Computed values

formula & symmetry & functional & result \\
\hline
Ca$_{4}$MgB$_{3}$N$_{6}$ & Im$\bar{3}$m, cubic & r2SCAN meta-GGA & Drude plasma frequency 1.68 eV; root mean square (RMS) electron velocity on the Fermi surface 1.43 ×10⁵ m/s; ρ$_{0λ}$ product 28.9 ×10⁻¹⁶ Ω m² \\
V$_{2}$CoPt$_{8}$ intermetallic & C2/m, monoclinic & r2SCAN meta-GGA & Drude plasma frequency 3.12 eV; root mean square (RMS) electron velocity on the Fermi surface 2.72 ×10⁵ m/s; ρ$_{0λ}$ product 15.1 ×10⁻¹⁶ Ω m²; smallest principal plasma frequency 2.71 eV; ω$_{p}$,max 3.51 eV; product of bulk resistivity and mean free path (ρ$_{0λ}$) along the optimal axis 12.2 ×10⁻¹⁶ Ω m² \\
Sc$_{5}$AgAl$_{4}$ intermetallic & P4/mmm, tetragonal & r2SCAN meta-GGA & Drude plasma frequency 2.89 eV; root mean square (RMS) electron velocity on the Fermi surface 3.06 ×10⁵ m/s; ρ$_{0λ}$ product 22.2 ×10⁻¹⁶ Ω m²; smallest principal plasma frequency 1.78 eV; ω$_{p}$,max 3.31 eV; product of bulk resistivity and mean free path (ρ$_{0λ}$) along the optimal axis 16.7 ×10⁻¹⁶ Ω m² \\
ScZr2In & P4/mmm & r2SCAN meta-GGA & Drude plasma frequency 2.90 eV; root mean square (RMS) electron velocity on the Fermi surface 2.88 ×10⁵ m/s; ρ$_{0λ}$ product 18.5 ×10⁻¹⁶ Ω m²; smallest principal plasma frequency 2.67 eV; ω$_{p}$,max 3.01 eV; product of bulk resistivity and mean free path (ρ$_{0λ}$) along the optimal axis 16.9 ×10⁻¹⁶ Ω m² \\
Sc$_{4}$MgIr$_{3}$ intermetallic & R$\bar{3}$m, rhombohedral & r2SCAN meta-GGA & Drude plasma frequency 3.63 eV; root mean square (RMS) electron velocity on the Fermi surface 5.31 ×10⁵ m/s; ρ$_{0λ}$ product 20.4 ×10⁻¹⁶ Ω m²; smallest principal plasma frequency 3.41 eV; ω$_{p}$,max 3.73 eV; product of bulk resistivity and mean free path (ρ$_{0λ}$) along the optimal axis 19.7 ×10⁻¹⁶ Ω m² \\
barium ytterbium cadmium phosphide (BaYbCdP$_{2}$) & Cmc2$_{1}$, orthorhombic & r²SCAN+rVV10 & Drude plasma frequency 0.61 eV; root mean square (RMS) electron velocity on the Fermi surface 1.61 ×10⁵ m/s; ρ$_{0λ}$ product 331 ×10⁻¹⁶ Ω m²; smallest principal plasma frequency 0.35 eV; ω$_{p}$,max 0.92 eV; product of bulk resistivity and mean free path (ρ$_{0λ}$) along the optimal axis 161 ×10⁻¹⁶ Ω m² \\
Nb$_{6}$MoCr intermetallic & I4/mmm, tetragonal & r2SCAN meta-GGA & Drude plasma frequency 6.23 eV; root mean square (RMS) electron velocity on the Fermi surface 5.04 ×10⁵ m/s; ρ$_{0λ}$ product 6.86 ×10⁻¹⁶ Ω m²; smallest principal plasma frequency 5.07 eV; ω$_{p}$,max 6.73 eV; product of bulk resistivity and mean free path (ρ$_{0λ}$) along the optimal axis 5.87 ×10⁻¹⁶ Ω m² \\
La4Ir2F & Fd-3m & r2SCAN meta-GGA & Drude plasma frequency 2.21 eV; root mean square (RMS) electron velocity on the Fermi surface 2.88 ×10⁵ m/s; ρ$_{0λ}$ product 33.4 ×10⁻¹⁶ Ω m²; degree of spin polarization of the current 67 % \\
Y$_{3}$Pd$_{8}$Ag intermetallic & R3m, rhombohedral & r2SCAN meta-GGA & Drude plasma frequency 3.29 eV; root mean square (RMS) electron velocity on the Fermi surface 3.85 ×10⁵ m/s; ρ$_{0λ}$ product 18.4 ×10⁻¹⁶ Ω m²; smallest principal plasma frequency 3.04 eV; ω$_{p}$,max 3.41 eV; product of bulk resistivity and mean free path (ρ$_{0λ}$) along the optimal axis 17.5 ×10⁻¹⁶ Ω m² \\
InGeTe$_{3}$ & P2$_{1}$/m, monoclinic & r²SCAN+rVV10 & Drude plasma frequency 2.25 eV; root mean square (RMS) electron velocity on the Fermi surface 4.53 ×10⁵ m/s; ρ$_{0λ}$ product 50.4 ×10⁻¹⁶ Ω m²; smallest principal plasma frequency 1.53 eV; ω$_{p}$,max 2.92 eV; product of bulk resistivity and mean free path (ρ$_{0λ}$) along the optimal axis 37.6 ×10⁻¹⁶ Ω m² \\
lanthanum gold nitride (La$_{3}$Au$_{2}$N) & Cmcm, orthorhombic & r2SCAN meta-GGA & Drude plasma frequency 2.56 eV; root mean square (RMS) electron velocity on the Fermi surface 3.30 ×10⁵ m/s; ρ$_{0λ}$ product 26.3 ×10⁻¹⁶ Ω m²; smallest principal plasma frequency 1.48 eV; ω$_{p}$,max 3.00 eV; product of bulk resistivity and mean free path (ρ$_{0λ}$) along the optimal axis 20.0 ×10⁻¹⁶ Ω m² \\
Hf$_{2}$CoPd intermetallic & C2/m, monoclinic & r2SCAN meta-GGA & Drude plasma frequency 2.47 eV; root mean square (RMS) electron velocity on the Fermi surface 3.04 ×10⁵ m/s; ρ$_{0λ}$ product 26.3 ×10⁻¹⁶ Ω m²; smallest principal plasma frequency 2.20 eV; ω$_{p}$,max 2.72 eV; product of bulk resistivity and mean free path (ρ$_{0λ}$) along the optimal axis 22.0 ×10⁻¹⁶ Ω m² \\
copper gold germanide (Cu$_{5}$Au$_{6}$Ge) & Cmmm, orthorhombic & r2SCAN meta-GGA & Drude plasma frequency 6.51 eV; root mean square (RMS) electron velocity on the Fermi surface 9.02 ×10⁵ m/s; ρ$_{0λ}$ product 10.7 ×10⁻¹⁶ Ω m²; smallest principal plasma frequency 6.24 eV; ω$_{p}$,max 6.72 eV; product of bulk resistivity and mean free path (ρ$_{0λ}$) along the optimal axis 10.3 ×10⁻¹⁶ Ω m² \\
RhIn$_{2}$Sn intermetallic & Cmcm, orthorhombic & r2SCAN meta-GGA & Drude plasma frequency 4.47 eV; root mean square (RMS) electron velocity on the Fermi surface 7.04 ×10⁵ m/s; ρ$_{0λ}$ product 18.2 ×10⁻¹⁶ Ω m²; smallest principal plasma frequency 4.15 eV; ω$_{p}$,max 5.03 eV; product of bulk resistivity and mean free path (ρ$_{0λ}$) along the optimal axis 14.8 ×10⁻¹⁶ Ω m² \\
ScMg$_{12}$ intermetallic & I4/mmm, tetragonal & r2SCAN meta-GGA & Drude plasma frequency 4.46 eV; root mean square (RMS) electron velocity on the Fermi surface 6.66 ×10⁵ m/s; ρ$_{0λ}$ product 17.7 ×10⁻¹⁶ Ω m²; smallest principal plasma frequency 4.11 eV; ω$_{p}$,max 5.08 eV; product of bulk resistivity and mean free path (ρ$_{0λ}$) along the optimal axis 14.0 ×10⁻¹⁶ Ω m² \\
Pd$_{4}$CuAl$_{5}$ intermetallic & P4/mmm, tetragonal & r2SCAN meta-GGA & Drude plasma frequency 6.78 eV; root mean square (RMS) electron velocity on the Fermi surface 9.82 ×10⁵ m/s; ρ$_{0λ}$ product 10.7 ×10⁻¹⁶ Ω m²; smallest principal plasma frequency 5.63 eV; ω$_{p}$,max 7.28 eV; product of bulk resistivity and mean free path (ρ$_{0λ}$) along the optimal axis 9.38 ×10⁻¹⁶ Ω m² \\
BaPtCuZn intermetallic & R3m, rhombohedral & r2SCAN meta-GGA & Drude plasma frequency 4.17 eV; root mean square (RMS) electron velocity on the Fermi surface 6.12 ×10⁵ m/s; ρ$_{0λ}$ product 19.8 ×10⁻¹⁶ Ω m²; smallest principal plasma frequency 2.33 eV; ω$_{p}$,max 4.83 eV; product of bulk resistivity and mean free path (ρ$_{0λ}$) along the optimal axis 15.8 ×10⁻¹⁶ Ω m² \\
La2ScAu3Ge4 & P-4m2 & r2SCAN meta-GGA & Drude plasma frequency 2.61 eV; root mean square (RMS) electron velocity on the Fermi surface 4.77 ×10⁵ m/s; ρ$_{0λ}$ product 43.1 ×10⁻¹⁶ Ω m²; smallest principal plasma frequency 1.06 eV; ω$_{p}$,max 3.10 eV; product of bulk resistivity and mean free path (ρ$_{0λ}$) along the optimal axis 31.5 ×10⁻¹⁶ Ω m² \\
Mg$_{2}$Rh$_{3}$Ga$_{5}$ intermetallic & C2/c, monoclinic & r2SCAN meta-GGA & Drude plasma frequency 3.38 eV; root mean square (RMS) electron velocity on the Fermi surface 4.34 ×10⁵ m/s; ρ$_{0λ}$ product 20.5 ×10⁻¹⁶ Ω m²; smallest principal plasma frequency 2.42 eV; ω$_{p}$,max 4.25 eV; product of bulk resistivity and mean free path (ρ$_{0λ}$) along the optimal axis 14.4 ×10⁻¹⁶ Ω m² \\
strontium palladium arsenide (Sr$_{2}$Pd$_{6}$As$_{5}$) & I4/mmm, tetragonal & r2SCAN meta-GGA & Drude plasma frequency 4.27 eV; root mean square (RMS) electron velocity on the Fermi surface 5.27 ×10⁵ m/s; ρ$_{0λ}$ product 14.9 ×10⁻¹⁶ Ω m²; smallest principal plasma frequency 3.62 eV; ω$_{p}$,max 4.56 eV; product of bulk resistivity and mean free path (ρ$_{0λ}$) along the optimal axis 13.4 ×10⁻¹⁶ Ω m² \\
yttrium zirconium antimonide (Y$_{5}$ZrSb$_{6}$) & C2/m, monoclinic & r²SCAN+rVV10 & Drude plasma frequency 2.98 eV; root mean square (RMS) electron velocity on the Fermi surface 6.59 ×10⁵ m/s; ρ$_{0λ}$ product 37.2 ×10⁻¹⁶ Ω m²; smallest principal plasma frequency 2.90 eV; ω$_{p}$,max 3.08 eV; product of bulk resistivity and mean free path (ρ$_{0λ}$) along the optimal axis 34.5 ×10⁻¹⁶ Ω m² \\
NiPtZn2 & I4/mmm & r2SCAN meta-GGA & Drude plasma frequency 6.78 eV; root mean square (RMS) electron velocity on the Fermi surface 8.96 ×10⁵ m/s; ρ$_{0λ}$ product 10.1 ×10⁻¹⁶ Ω m²; smallest principal plasma frequency 5.87 eV; ω$_{p}$,max 8.31 eV; product of bulk resistivity and mean free path (ρ$_{0λ}$) along the optimal axis 6.86 ×10⁻¹⁶ Ω m² \\
HoGa$_{6}$ intermetallic & P4/nbm, tetragonal & r2SCAN meta-GGA & Drude plasma frequency 4.62 eV; root mean square (RMS) electron velocity on the Fermi surface 10.3 ×10⁵ m/s; ρ$_{0λ}$ product 25.7 ×10⁻¹⁶ Ω m²; smallest principal plasma frequency 3.23 eV; ω$_{p}$,max 5.18 eV; product of bulk resistivity and mean free path (ρ$_{0λ}$) along the optimal axis 21.3 ×10⁻¹⁶ Ω m² \\
Ca2Pd3ZnGe4 & P-4m2 & r2SCAN meta-GGA & Drude plasma frequency 5.23 eV; root mean square (RMS) electron velocity on the Fermi surface 6.93 ×10⁵ m/s; ρ$_{0λ}$ product 12.9 ×10⁻¹⁶ Ω m²; smallest principal plasma frequency 3.90 eV; ω$_{p}$,max 5.78 eV; product of bulk resistivity and mean free path (ρ$_{0λ}$) along the optimal axis 10.6 ×10⁻¹⁶ Ω m² \\